First-principles data

compound & space group & system & method & result \\
\hline
A15 PtCr$_3$ & - & pressure: 6 GPa & PBEsol+DMFT & electronic heat capacity coefficient γ 22.408 mJ/(mol K²) \\
Au$_3$Pd$_4$ & C2/m & - & DFT-r2SCAN & energy above hull 99 meV/atom; cohesive energy 3.81 eV/atom; states at Fermi level 0.77 per eV per atom; unenhanced Sommerfeld coefficient 12.67 mJ/(mol K²); density 14.72 g/cm³; formation energy with spin-orbit coupling -0.006 eV/atom \\
Al$_4$IrSrSi$_2$ & P4/mmm & - & DFT-r2SCAN & energy above hull 0.0 meV/atom; cohesive energy 4.69 eV/atom; states at Fermi level 0.22 per eV per atom; unenhanced Sommerfeld coefficient 4.08 mJ/(mol K²); density 4.98 g/cm³; formation energy with spin-orbit coupling -0.608 eV/atom \\
AlMoC & P4/nmm & cell parameters taken from NbAlC & PBEsol+DMFT & electronic heat capacity coefficient γ 3.621 mJ/(mol K²) \\
Sc$_2$Gd$_2$Ge$_2$C & I4/mmm & - & DFT-r2SCAN & energy above hull 0.0 meV/atom; cohesive energy 5.46 eV/atom; states at Fermi level 0.07 per eV per atom; unenhanced Sommerfeld coefficient 1.12 mJ/(mol K²); density 6.30 g/cm³ \\
YNiGe3 & Cmmm & - & r2SCAN, harmonic & vibrational entropy at 298 K by r2SCAN 167.0 J/(mol K); highest phonon at Γ without the LO shift by r2SCAN 310 cm⁻¹; most imaginary phonon (negative, or 0 if there is none) by r2SCAN 0 cm⁻¹; lowest optical phonon at Γ (negative if imaginary) by r2SCAN 31 cm⁻¹; mean phonon frequency by r2SCAN 169 cm⁻¹; zero-point energy by r2SCAN 31.4 meV per atom \\
Y$_3$C & Immm & - & r2SCAN+rVV10 & vibrational entropy (50 K) 13.2 J/(mol K); vibrational entropy (100 K) 44.4 J/(mol K); vibrational entropy (200 K) 94.8 J/(mol K); vibrational entropy (298 K) 130.0 J/(mol K); vibrational entropy (600 K) 196.8 J/(mol K); vibrational entropy (1000 K) 246.8 J/(mol K) \\
NiLa$_2$GeN & P2$_1$/m & - & DFT-r2SCAN & energy above hull 52 meV/atom; cohesive energy 5.26 eV/atom; states at Fermi level 0.46 per eV per atom; unenhanced Sommerfeld coefficient 5.40 mJ/(mol K²); density 6.72 g/cm³ \\